| compound | symmetry | method | result | lab value |
|---|---|---|---|---|
| CsMg4Bi3 | P4/mmm | MACE-MPA-0 (machine-learned potential) | elastic constant C44 9.87 GPa; Poisson's ratio (Hill average) 0.275; longitudinal speed of sound in a polycrystal 2.632 km/s; transverse speed of sound in a polycrystal 1.467 km/s; elastic Debye temperature 149.2 K | - |
| CaMgZn2Ga | I-4m2 | PET-MAD-S 1.6 (machine-learned potential) | elastic constant C44 33.72 GPa; Poisson's ratio (Hill average) 0.318; longitudinal speed of sound in a polycrystal 4.386 km/s; transverse speed of sound in a polycrystal 2.265 km/s; elastic Debye temperature 277.8 K | - |
| WO3 (tungsten trioxide) | R-3c | PET-MAD-S 1.6 (machine-learned potential) | elastic constant C44 40.51 GPa; Poisson's ratio (Hill average) 0.088; longitudinal speed of sound in a polycrystal 4.188 km/s; transverse speed of sound in a polycrystal 2.815 km/s; elastic Debye temperature 386.7 K | WO3 (phase not stated): Debye temperature = 380 K (1 to 55 K, calorimetric, heat capacity) |
| PtAgCu2 | I4/mmm | PET-MAD-S 1.6 (machine-learned potential) | elastic constant C44 81.50 GPa; Poisson's ratio (Hill average) 0.363; longitudinal speed of sound in a polycrystal 4.095 km/s; transverse speed of sound in a polycrystal 1.901 km/s; elastic Debye temperature 265.0 K | - |
| Ir3Co4 | R3m | PET-OMat-S (machine-learned potential) | elastic constant C44 110.0 GPa; Poisson's ratio (Hill average) 0.255; longitudinal speed of sound in a polycrystal 5.197 km/s; transverse speed of sound in a polycrystal 2.980 km/s; elastic Debye temperature 421.9 K | - |
| GaSiCN | P3m1 | PET-OMAD-S (machine-learned potential) | elastic constant C44 110.7 GPa; Poisson's ratio (Hill average) 0.224; Vickers hardness (empirical estimate) 20.34 GPa; longitudinal speed of sound in a polycrystal 8.906 km/s; transverse speed of sound in a polycrystal 5.313 km/s; elastic Debye temperature 792.7 K | - |
| V2Cu2C | R-3m | PET-OMat-S (machine-learned potential) | elastic constant C44 71.42 GPa; Poisson's ratio (Hill average) 0.286; longitudinal speed of sound in a polycrystal 6.151 km/s; transverse speed of sound in a polycrystal 3.365 km/s; elastic Debye temperature 490.7 K | - |
| KFeF6 | R-3 | PBEsol | elastic constant C44 6.97 GPa; largest spin moment on one atom 2.299 μB; Poisson's ratio (Hill average) 0.274; longitudinal speed of sound in a polycrystal 2.980 km/s; transverse speed of sound in a polycrystal 1.662 km/s; elastic Debye temperature 229.4 K | - |